Q: What does r2SCAN give for LaCuAl3 [I4mm, No. 107]?
A: The unit cell volume is 196.0 Å³, the number of formula units Z is 2 and the volume per atom is 19.60 Å³.

Task: estimate the PBEsol result for ordered Mg0.25Zn0.75O [Pm-3m, No. 221].
Answer: unit cell volume 76.95 Å³ and number of atoms in the cell 8

Q: What does rev-vdW-DF2 give for ordered Ta0.25Nb0.75S2 [Imm2, No. 44]?
A: The unit cell volume (24 atoms) is 453.6 Å³ and the volume per atom is 18.90 Å³.

Q: What does HSE06+D3 give for La2O2(SO4) [C2/c, No. 15]?
A: The unit cell volume (Z = 4) is 481.0 Å³.

Q: What does r2SCAN give for Y3Ga4 [Cmcm, No. 63]?
A: The unit cell volume (Z = 4) is 621.3 Å³.

Q: What does r2SCAN+U give for Rb2MnBr6 [Fm-3m, No. 225]?
A: The unit cell volume is 1148 Å³, the number of formula units Z is 4 and the volume per atom is 31.89 Å³.

Task: estimate the SevenNet-0 (machine-learned potential) result for Mg2Zn3O5 [R3m, No. 160].
Answer: unit cell volume (hexagonal axes) 370.8 Å³, number of formula units Z 3 and volume per atom 12.36 Å³

Q: What does SevenNet-l3i5+D3(BJ) (machine-learned potential) give for HgFI [P-4m2]?
A: The unit cell volume (Z = 2) is 169.5 Å³.

Task: estimate the WC result for GaAl5SbAs5 [P3m1].
Answer: unit cell volume 287.0 Å³ and number of formula units Z 1

Task: estimate the PBEsol result for Y2ScGaN4 [C2/m, No. 12].
Answer: unit cell volume 198.0 Å³ and number of formula units Z 2

Task: estimate the rev-vdW-DF2 result for Nb2SnReSe8 [Cm, No. 8].
Answer: unit cell volume (24 atoms) 541.6 Å³

Q: What does SevenNet-l3i5 (machine-learned potential) give for BaSr2MgTe4 [P-1, No. 2]?
A: The unit cell volume (16 atoms) is 587.4 Å³.